First-principles data

Formula & Symmetry & Method & Remark & Result \\
\hline
ScGaO$_3$ & R3c & DFT (PBE) & - & cell volume (hexagonal axes, 30 atoms) 328.3 Å³; volume per atom 10.94 Å³ \\
WSi$_3$ & I4/mmm & r2SCAN meta-GGA & - & cell volume (Z = 4) 233.6 Å³; volume per atom 14.60 Å³ \\
MgB$_2$O$_4$ (magnesium metaborate) & C2/c & HSEsol & - & cell volume (Z = 4) 214.8 Å³ \\
Ti$_4$Au$_2$SiC$_2$ & P6$_3$/mmc & r2SCAN meta-GGA & - & cell volume 249.8 Å³; number of atoms in the cell 18 \\
NbW2Ta & Immm & DFT (PBEsol) & - & cell volume 131.7 Å³; number of atoms in the cell 8 \\
Ce$_2$ThO$_6$ & Immm & r2SCAN meta-GGA & - & cell volume (18 atoms) 248.9 Å³ \\
perovskite barium zirconium sulfide & Pnma & r2SCAN meta-GGA & - & cell volume 495.6 Å³; number of formula units Z 4 \\
Ti$_3$C$_2$N & Immm & HSE03 & - & cell volume 117.0 Å³; number of formula units Z 2; volume per atom 9.746 Å³ \\
Y5B & C2/m & r2SCAN meta-GGA & doubtful: this method may have relaxed the cell to another structure than the given one & cell volume (12 atoms) 353.5 Å³ \\
RbSn2AsBr2 & P-6m2 & r2SCAN meta-GGA & - & cell volume 194.3 Å³; number of atoms in the cell 6 \\
BaSrHgSn & Amm2 & r2SCAN meta-GGA & - & cell volume (8 atoms) 298.3 Å³; volume per atom 37.29 Å³ \\
Pd4AuO5 & P42/m & r2SCAN meta-GGA & - & cell volume (20 atoms) 259.8 Å³; volume per atom 12.99 Å³ \\